Simulation summary

1. Cs2AgBiCl6 double perovskite (Fm-3m): DFT-PBE conventional cell volume (Z = 4) 1310 Å³